DFT results

Q: What does optB88-vdW give for tetragonal Ag2 Gd1 [I4/mmm]?
A: The unit cell volume (Z = 2) is 132.7 Å³.

Q: What does PBEsol give for B2 CuTi [Pm-3m]?
A: The unit cell volume is 28.10 Å³, the number of atoms in the cell is 2 and the volume per atom is 14.05 Å³.

Q: What does PBE give for trigonal ordered In0.5Al0.5P0.5As0.5 [P3m1]?
A: The unit cell volume (4 atoms) is 99.50 Å³.

Task: estimate the PBEsol result for ScCuSi [P-62m].
Answer: unit cell volume (9 atoms) 136.3 Å³

Q: What does LDA give for tetragonal Co1 Ge3 La1 [I4mm]?
A: The unit cell volume (Z = 2) is 176.4 Å³ and the volume per atom is 17.64 Å³.

Q: What does optB88-vdW give for trigonal TiO2 (titanium dioxide) [P-3m1]?
A: The unit cell volume (3 atoms) is 35.03 Å³.

Task: estimate the r2SCAN result for monoclinic Al3 Ge1 Pt2 Sc2 [Cm].
Answer: unit cell volume 273.1 Å³ and number of atoms in the cell 16

Task: estimate the MACE-MPA-0+D3(BJ) (machine-learned potential) result for monoclinic Ca1 O5 S2 [C2/c].
Answer: unit cell volume 503.7 Å³ and number of formula units Z 4

Q: What does BLYP give for tetragonal Rh1 Sn2 [I4/mcm]?
A: The unit cell volume (12 atoms) is 261.1 Å³.

Task: estimate the rev-vdW-DF2 result for monoclinic Mo3 S7 Te1 Zr1 [Pm].
Answer: unit cell volume (12 atoms) 236.2 Å³

Task: estimate the PBEsol result for hexagonal La2 Mg1 Pb1 [P6_3/mmc].
Answer: unit cell volume (8 atoms) 241.2 Å³ and volume per atom 30.15 Å³

Q: What does PET-MAD-S 1.6 (machine-learned potential) give for monoclinic Ag4 Ge1 Se2 Te4 Ti1 [Cm]?
A: The unit cell volume is 705.2 Å³ and the number of formula units Z is 2.

Q: What does MACE-MPA-0 (machine-learned potential) give for GdSc2InO6 [P-3m1]?
A: The unit cell volume (Z = 2) is 249.0 Å³.

Task: estimate the SevenNet-l3i5 (machine-learned potential) result for rhombohedral Lu2 N1 O1 [R-3m].
Answer: unit cell volume (hexagonal axes) 155.4 Å³ and number of formula units Z 3

Q: What does r2SCAN give for monoclinic Cs3 S15 Sc7 Zr3 [Cm]?
A: The unit cell volume (56 atoms) is 1365 Å³ and the volume per atom is 24.38 Å³.

Q: What does r2SCAN give for tetragonal Al3 Cu1 Pt2 [P4/mmm]?
A: The unit cell volume is 83.69 Å³ and the number of formula units Z is 1.

Task: estimate the PBEsol result for Hf2ZnN [P63/mmc].
Answer: unit cell volume 122.1 Å³ and number of formula units Z 2

Q: What does LAK give for hexagonal As1 Ba1 Pd1 [P-6m2]?
A: The unit cell volume is 82.95 Å³ and the number of atoms in the cell is 3.

Task: estimate the r2SCAN result for triclinic ordered Cs0.5Rb0.5NbO3 [P-1].
Answer: unit cell volume 364.4 Å³, number of atoms in the cell 20 and volume per atom 18.22 Å³

Task: estimate the HSEsol result for monoclinic Cs2 Hg3 I8 [Cm].
Answer: unit cell volume 1191 Å³, number of atoms in the cell 26 and volume per atom 45.80 Å³

Q: What does PET-OMat-S (machine-learned potential) give for cubic Mn2 Sn1 V1 [Fm-3m]?
A: The unit cell volume (Z = 4) is 219.0 Å³.

Task: estimate the r2SCAN result for monoclinic Al1 Ga3 P4 [Cm].
Answer: unit cell volume 325.0 Å³ and number of formula units Z 2

Task: estimate the HSE06 result for tetragonal Na1 O1 S2 V2 [P4/mmm].
Answer: unit cell volume 103.7 Å³, number of formula units Z 1 and volume per atom 17.29 Å³

Task: estimate the r2SCAN result for KGaH4 [P42/nmc].
Answer: unit cell volume (Z = 2) 186.6 Å³